Computed values

| formula | symmetry | method | remark | result |
|---|---|---|---|---|
| Ag5Cu3 | R3m, #160 | DFT-PBEsol | - | conventional cell volume (hexagonal axes, 24 atoms) 355.7 Å³; volume per atom 14.82 Å³ |
| KScO2 | R-3m, #166 | SevenNet-0 (machine-learned potential) | - | conventional cell volume (hexagonal axes) 168.4 Å³; number of formula units Z 3; volume per atom 14.04 Å³ |
| MnPd | R-3m | DFT-PBE | not the ground state | conventional cell volume (hexagonal axes, Z = 3) 91.42 Å³ |
| Mg2Ru3PdSn2 | P-4m2 | DFT-r2SCAN | - | conventional cell volume (8 atoms) 125.7 Å³ |
| NaPaO3 | R-3, #148 | DFT-r2SCAN | - | conventional cell volume (hexagonal axes, Z = 6) 470.7 Å³ |
| Sr9Te2SeC9 | P-62m, #189 | SevenNet-l3i5 (machine-learned potential) | - | conventional cell volume (Z = 1) 506.3 Å³ |
| MgCoO2 | P4/mmm, #123 | DFT (LDA) | not the ground state; doubtful | conventional cell volume 34.87 Å³; number of formula units Z 1; volume per atom 8.718 Å³ |
| In4Sb2Te9 | C2/m | r²SCAN+D3(BJ) | - | conventional cell volume 959.6 Å³; number of atoms in the cell 30 |
| LaN | I-43m, #217 | SOGGA | - | conventional cell volume 438.9 Å³; number of atoms in the cell 16; volume per atom 27.43 Å³ |
| CeSm2Ru2 | C2/c, #15 | DFT-r2SCAN | - | conventional cell volume (Z = 4) 468.0 Å³ |
| Ru2Si | P6_3/mmc, #194 | DFT-PBEsol | - | conventional cell volume 77.97 Å³; number of formula units Z 2 |
| Ba2MnTeO6 | Fm-3m, #225 | DFT-PBEsol | - | conventional cell volume (Z = 4) 544.7 Å³ |
| NaNbO3 | R3c | DFT-PBE | - | conventional cell volume (hexagonal axes, Z = 6) 370.8 Å³ |
| MgHgTe2 | Fdd2, #43 | DFT (LDA) | - | conventional cell volume 1064 Å³; number of atoms in the cell 32; volume per atom 33.24 Å³ |
| Heusler Cu2HfAl | Fm-3m, #225 | BEEF-vdW | - | conventional cell volume (Z = 4) 242.1 Å³ |
| InSbSe3 | Cmc21 | rVV10 | - | conventional cell volume 558.2 Å³; number of formula units Z 4 |
| VTiSi | F-43m, #216 | DFT-PBEsol | - | conventional cell volume 208.4 Å³; number of atoms in the cell 12; volume per atom 17.37 Å³ |
| Hf2VIn | P4/mmm, #123 | rSCAN | - | conventional cell volume 78.32 Å³; number of formula units Z 1; volume per atom 19.58 Å³ |
| Ti3Se | Cmcm | DFT-r2SCAN | - | conventional cell volume 260.5 Å³; number of formula units Z 4; volume per atom 16.28 Å³ |
| TaNbCu3Al3 | P4mm, #99 | DFT-PBEsol | - | conventional cell volume (8 atoms) 115.9 Å³ |
| Y4Pt4Ga | C2/m, #12 | DFT (LDA) | - | conventional cell volume (18 atoms) 369.9 Å³ |
| Ge | R-3m, #166 | MACE-MPA-0 (machine-learned potential) | doubtful | conventional cell volume (hexagonal axes, 3 atoms) 59.79 Å³; volume per atom 19.93 Å³ |
| Na2OsF7 | P63mc | DFT-r2SCAN | - | conventional cell volume 554.0 Å³; number of formula units Z 4 |
| NiAu3 | C2/m, #12 | DFT (LDA) | - | conventional cell volume (Z = 2) 120.7 Å³; volume per atom 15.08 Å³ |
| ZrTa2Os2Ir | Cmmm, #65 | DFT-r2SCAN | - | conventional cell volume 198.1 Å³; number of formula units Z 2 |
| Ni3Sn | Fm-3m | DFT-r2SCAN | - | conventional cell volume (16 atoms) 201.6 Å³; volume per atom 12.60 Å³ |
| rock salt SnAs | - | DFT-PBE | - | conventional cell volume (8 atoms) 195.7 Å³ |
| cotunnite-type CaH2 | Pnma | DFT-HSE06 | - | conventional cell volume 142.1 Å³; number of formula units Z 4 |
| VNiGe | P63/mmc | DFT-r2SCAN | - | conventional cell volume 77.10 Å³; number of formula units Z 2 |
| TeSO5 | P-1, #2 | r²SCAN+rVV10 | - | conventional cell volume (Z = 8) 747.0 Å³; volume per atom 13.34 Å³ |
| CdHfN2 | R-3m, #166 | r²SCAN+rVV10 | - | conventional cell volume (hexagonal axes, 12 atoms) 150.7 Å³ |
| Mg5CdS6 | P31m | DFT-HSE06 | - | conventional cell volume (Z = 1) 277.4 Å³ |